First-principles data

PBEsol predicts that BaMg2Sb2 in P-3m1 has an entropy at 298.15 K of 195.05 J/(mol K).
PBEsol gives tungsten (W) an average linear thermal expansion coefficient at 300 K of 4.405 ppm/K, a Grüneisen parameter at 300 K of 1.696, a constant-pressure heat capacity (Cp) at 300 K of 24.19 J/(mol K) and an entropy at 298.15 K of 33.02 J/(mol K). Measurements on it find a linear thermal expansion coefficient of 4.5 10⁻⁶/K (α, bcc), a Grüneisen parameter of 1.55 (at normal volume (V/V0 = 1)), a heat capacity of 24.6 J/(mol K) (bcc, 293 K) and a standard entropy of 32.64 J/(mol K) (bcc, 298.15 K).
PET-MAD corrected by r2SCAN, by thermodynamic integration predicts that T1-pentamolybdenum trisilicide (Mo5Si3) has a Tm of 2457 K, a heat of fusion by a potential corrected by DFT of 335.2 kJ/mol and a volume change on melting (DFT-corrected potential) of 7.2 %. In the lab, it shows a melting point of 2180 °C, or 2453 K (tetragonal).
PET-OMAD, quasi-harmonic to first order, at constant pressure (on a structure that the potential relaxed and DFT didn't) gives Co2Nb4O13 in C2/m a heat capacity at constant pressure at 300 K by a learned potential of 350 J/(mol K).
PET-OMAD-S (machine-learned potential) gives CaPbSe2 in P4/mmm an average linear thermal expansion coefficient at 300 K of 18.77 ppm/K, a Grüneisen parameter at 300 K of 1.822, a constant-pressure heat capacity (Cp) at 300 K of 100.20 J/(mol K) and an entropy at 298.15 K of 175.28 J/(mol K).
PET-OMAD, anharmonic (SCPH), at 300 K (on a structure that the potential relaxed and DFT didn't) gives RbAsTe2 in R-3m (temperature: 300) a volume at 300 K from SCPH with a machine-learned potential of 33.69 A^3/atom and a SCPH vibrational entropy S_vib at 300 K (MLIP) of 196.4 J/(mol K).
PET-OMAD-S (machine-learned potential) gives CuAu-ordered In0.5Ga0.5Sb in P-4m2 a wavenumber of the lowest-lying optical phonon at the Brillouin zone centre (negative if imaginary) of 44.15 cm⁻¹, an average linear thermal expansion coefficient at 300 K of 1.855 ppm/K, a Grüneisen parameter at 300 K of 0.189, a constant-pressure heat capacity (Cp) at 300 K of 48.08 J/(mol K) and an entropy at 298.15 K of 84.18 J/(mol K).
PET-OMAD-S (machine-learned potential) gives TiNbC2 in P4/mmm an entropy at 298.15 K of 61.28 J/(mol K).
PBEsol gives delafossite copper(I) aluminate (CuAlO2) in R-3m (8 GPa) a wavenumber of the lowest-lying optical phonon at the Brillouin zone centre (negative if imaginary) of 148.3 cm⁻¹, an average linear thermal expansion coefficient at 300 K of 5.423 ppm/K, a CTE perpendicular to c at 300 K of 7.875 ppm/K, a Grüneisen parameter at 300 K of 1.117, a constant-pressure heat capacity (Cp) at 300 K of 69.00 J/(mol K) and an entropy at 298.15 K of 61.84 J/(mol K). Experimentally, CuAlO2 (R-3m) at ambient pressure has a standard entropy of 67 J/(mol K) (298 K). Experimentally, CuAlO2 (delafossite, R-3m) at ambient pressure has a linear thermal expansion coefficient of 11 10⁻⁶/K (along a) and a linear thermal expansion coefficient of 4.1 10⁻⁶/K (along c).
PBEsol predicts that HfTiB4 in Pmmm has an average linear thermal expansion coefficient at 300 K of 4.761 ppm/K, a Grüneisen parameter at 300 K of 1.334, a constant-pressure heat capacity (Cp) at 300 K of 92.82 J/(mol K) and an entropy at 298.15 K of 69.84 J/(mol K).
PBEsol, harmonic predicts that Rb2LiLuF6 in Fm-3m has a ratio of upper to lower edge frequency of the lowest phonon band gap (PBEsol, 1 if no gap) of 1.06, a PBEsol zero-point energy of 36.8 meV/atom and a phonon entropy at 298 K calculated with the PBEsol functional of 327 J/(mol K).
a learned potential, harmonic, at constant volume, on a structure that the potential relaxed and DFT didn't gives Li7Ba2Au in R3m (element: Ba) a harmonic phonon heat capacity at 298 K calculated with a machine-learned potential of 230 J/(mol K).
a learned potential, quasi-harmonic to first order, at constant pressure, on a structure that the potential relaxed and DFT didn't predicts that SmTaO4 in P2/c has a heat capacity at constant pressure at 300 K by a learned potential of 115.8 J/(mol K).
PBEsol gives ZnInGaSe4 in I-4 an average linear thermal expansion coefficient at 300 K of 8.271 ppm/K, a Grüneisen parameter at 300 K of 0.615, a constant-pressure heat capacity (Cp) at 300 K of 166.95 J/(mol K) and an entropy at 298.15 K of 266.56 J/(mol K).
PBEsol, quasi-harmonic to first order, at constant pressure predicts that Li2PrIBr2 in R3m has a Cp at 300 K (PBEsol) of 153.0 J/(mol K).
PBEsol gives sinoite (disilicon dinitride oxide) (Si2N2O) (8 GPa) a wavenumber of the lowest-lying optical phonon at the Brillouin zone centre (negative if imaginary) of 208.1 cm⁻¹, an average linear thermal expansion coefficient at 300 K of 2.766 ppm/K, a Grüneisen parameter at 300 K of 0.397, a constant-pressure heat capacity (Cp) at 300 K of 67.70 J/(mol K) and an entropy at 298.15 K of 52.10 J/(mol K). Measurements on Si2N2O (Cmc21) at ambient pressure find a linear thermal expansion coefficient of 4.3 10⁻⁶/K (ceramic, 298 to 1273 K). Measurements on Si2N2O (sinoite, Cmc21) at ambient pressure find a standard entropy of 45.35 J/(mol K) (298.15 K).